First-principles data

formula & symmetry & case & theory & remark & result \\
\hline
ordered Mg0.75Zn0.25Te & #215 & V_Zn center, in the growth that favours it most & r2SCAN+rVV10 with HSE06 band edges & - & formation energy in the +2 charge state with the Fermi level at the valence band maximum 1.47 eV; formation energy in the -1 charge state with the Fermi level at the valence band maximum 2.78 eV; formation energy in the -2 charge state with the Fermi level at the valence band maximum 4.11 eV \\
Sr2SnS4 & Ama2 & Sr vacancy, site 4b at 0.25 0.19 0.46, in the growth that favours it most & r2SCAN+rVV10 with HSE06 band edges & further charges may be stable & formation energy in the +4 charge state with the Fermi level at the valence band maximum 0.87 eV; formation energy in the +2 charge state with the Fermi level at the valence band maximum 1.07 eV; formation energy in the 0 charge state with the Fermi level at the valence band maximum 2.22 eV; formation energy in the -2 charge state with the Fermi level at the valence band maximum 4.61 eV \\
BaMgAsF & #129 & F_As center, in the growth that favours it most & r2SCAN with HSE06 band edges & further charges may be stable & formation energy in the +2 charge state with the Fermi level at the valence band maximum -0.70 eV; formation energy in the 0 charge state with the Fermi level at the valence band maximum 1.70 eV \\
Sr3BiN & #221 & Te_Bi center, in the growth that favours it most & r2SCAN+rVV10 with HSE06 band edges & - & formation energy in the +1 charge state with the Fermi level at the valence band maximum -0.69 eV; formation energy in the 0 charge state with the Fermi level at the valence band maximum 0.22 eV \\